Computed values

[DFT-r2SCAN] lutetium sulfide (Lu₂S) (P-3m1): cell volume V (3 atoms) = 70.53 Å³
[DFT-PBE] HfSn2SiO8 (C2): cell volume V (Z = 2) = 530.7 Å³
[DFT-PBEsol] Sc₅SiTe₄ (R-3m): unit cell volume (hexagonal axes) = 709.2 Å³, number of formula units Z = 3
[DFT-r2SCAN] ZrTiAg intermetallic (P4/mmm): unit-cell volume = 115.0 Å³, number of atoms in the cell = 6
[PET-OMAD-S (machine-learned potential)] NbZrTi2Si4 (Pmmm): unit cell volume (8 atoms) = 123.3 Å³, volume per atom = 15.42 Å³
[PET-OMat-S+D3(BJ) (machine-learned potential)] SeS₂ (C2): unit cell volume = 142.1 Å³, number of atoms in the cell = 6
[GFN1-xTB (tight binding)] AlGa₇P₃As₅ (Cm): volume of the unit cell = 739.8 Å³, number of formula units Z = 2
[DFT-HSE06] Sc8AsP5S2 (Immm): unit cell volume (Z = 2) = 594.0 Å³, volume per atom = 18.56 Å³
[DFT-r2SCAN] manganese tin oxide (MnSnO₄) (P2/c): volume of the conventional unit cell = 125.0 Å³, number of atoms in the cell = 12, volume per atom = 10.42 Å³
[DFT-r2SCAN] LiFeS2 (R3): unit cell volume (hexagonal axes) = 867.2 Å³, number of formula units Z = 9, volume per atom = 24.09 Å³
[r2SCAN+U] CoMnF4 (Cm): volume of the conventional unit cell (36 atoms) = 446.8 Å³
[optB88-vdW] La4In3 (R-3): unit cell volume (hexagonal axes) = 1351 Å³, number of formula units Z = 6
[PBE0] Nd₁₀OSe₁₄ (I4₁/acd): unit cell volume (200 atoms) = 5104 Å³
[r2SCAN+rVV10] rubidium thallium magnesium chloride (Rb₃Tl₃MgCl₈) (R-3m): unit cell volume (hexagonal axes, 45 atoms) = 1534 Å³, volume per atom = 34.08 Å³
[SevenNet-0 (machine-learned potential)] zirconium nickel bismuth antimonide (Zr₃Ni₄Bi₂Sb₂) (I-42m): volume of the unit cell = 467.1 Å³, number of formula units Z = 2
[DFT-PBEsol] MoGe (P213): cell volume = 120.8 Å³, number of atoms in the cell = 8, volume per atom = 15.10 Å³